First-principles data

Crystal; Space group; Functional; Result
GaLaSe2; No. 5; r²SCAN+rVV10; "electron effective mass at 3° from the normal to the ab plane 0.39 mₑ; electron mass transverse to that direction 0.33 mₑ"
FLaPo; No. 194; r²SCAN; "electron eff. mass (ab plane) 0.39 mₑ; electron mass parallel to the c-axis 0.31 mₑ"
Cd4O14Te4; No. 2; r²SCAN; "m_e* (9° from [100]) 0.48 mₑ; electron effective mass at 15° from [01−1] 0.60 mₑ; electron effective mass at 26° from [011] 3.3 mₑ"
Co2Li3Ni2O8; No. 2; r²SCAN+U; "electron effective mass at 11° from [011] 3.8 mₑ; electron effective mass at 18° from [1−10] 5.2 mₑ; electron effective mass at 18° from the normal to the ab plane 6.7 mₑ"
O6ScSr2W; No. 2; r²SCAN+U; "m_e* at 2° from b 0.56 mₑ; electron effective mass along [111] 0.58 mₑ"
PS4Y; No. 12; r²SCAN+rVV10; "m_e* (3° from [100]) 0.73 mₑ; electron effective mass along the b axis 0.87 mₑ; electron effective mass at 3° from the normal to the ab plane 5.0 mₑ"
C6CoN6NaRb2; No. 14; r²SCAN; "m_e* (9° from [100]) 22 mₑ; electron effective mass along the b axis 29 mₑ"
Ho2CF2; P-3m1; r²SCAN; "electron eff. mass (ab plane) 0.46 mₑ; electron mass parallel to the c-axis 0.85 mₑ"
Ca5Cu6O12; No. 13; r²SCAN; "electron effective mass in a direction tilted 4 degrees from the c axis 0.54 mₑ; electron effective mass at 4° from the normal to the bc plane 9.7 mₑ; electron effective mass along the b axis 31 mₑ"
MnO8RbSe2; No. 2; r²SCAN; "electron effective mass at 5° from [1−10] 11 mₑ; electron effective mass at 17° from [110] 47 mₑ"
Li6NpO6Rb; No. 166; r²SCAN; "electron eff. mass (ab plane) 20 mₑ; electron mass parallel to the c-axis 33 mₑ"
Gd3O8Re; No. 14; r²SCAN; "electron effective mass at 27° from [101] 1.6 mₑ; electron effective mass along the b axis 2.7 mₑ; electron effective mass at 12° from [10−1] 22 mₑ"
B2F8RbTl; No. 166; r²SCAN; "electron eff. mass (ab plane) 0.86 mₑ; electron mass parallel to the c-axis 1.1 mₑ"
C7H7LaN2O8; No. 2; r²SCAN+rVV10; "m_e* (3° from [100]) 2.8 mₑ; electron effective mass at 14° from the normal to the ab plane 12 mₑ; m_e* at 17° from b 43 mₑ"
CrHfKS4; No. 10; r²SCAN; "electron effective mass along the b axis 0.29 mₑ; m_e* (19° from [100]) 4.1 mₑ; electron effective mass at 19° from the normal to the ab plane 20 mₑ"
Ba3Eu2N6Si2; No. 15; r²SCAN; "m_e* (22° from [100]) 1.1 mₑ; electron effective mass at 8° from [101] 1.8 mₑ; electron effective mass along the b axis 2.5 mₑ"